formula, space group, theory, remark, net moment [μB/formula unit]
Hf2MnCdO6, Pmc21, PBE+U, -, 0.00
NiLa2S, R-3m, r2SCAN+rVV10, -, 0.00
Fe4WZr, F-43m, r2SCAN meta-GGA, -, 9.27
Bi2Pd, Fm-3m, r2SCAN+rVV10, -, 0.00
alpha-copper(II) arsenate, P21/c, r2SCAN+U, -, 1.00
Mn3Al2Hf, P4/mmm, r2SCAN+rVV10, another spin order may be lower, 9.04
In3Rh4Hf, P4/mmm, r2SCAN+rVV10, -, 0.00
Sr2HfRuO6, I4/m, r2SCAN meta-GGA, -, 2.0
BiPdAc, F-43m, r2SCAN+rVV10, -, 0.00
AgCoY2O6, R-3, DFT (PBEsol), another spin order may be lower, 2.0
FeCo, Pm-3m, DFT (PBE), -, 4.57
KMoOsO6, P-31m, N12, doubtful, 0.41
iron phosphate (FePO4), C2221, r2SCAN meta-GGA, -, 0.00
copper(I) vanadate (Cu3VO4), I-42m, r2SCAN+U, -, 0.00
LaO3, Cmcm, r2SCANh, the magnetic order is undecided, 0.00
NiCo3S4, Cm, r2SCAN+rVV10, -, 0.02
palmierite-type Nb2Ba3O8, R-3m, r2SCAN meta-GGA, -, 0.00
Al2Ir3Mn, P-3m1, optB88-vdW, other calculations of this phase find no net moment, 4.03
Bi3Dy4Te, I4/mmm, r2SCAN+rVV10, 4f moments left out, 0.00
Nb6Ir2B9, Fmmm, r2SCAN meta-GGA, -, 0.00
K2MgSiS4, I-42m, r2SCAN+rVV10, -, 0.00
ZrZn4Cd11Te16, I-42m, r2SCAN+rVV10, the magnetic order is undecided, 1.98
AlAu, P21/m, DFT (PBEsol), -, 0.00
VCu2KTe4, Ama2, r2SCAN+rVV10, -, 0.00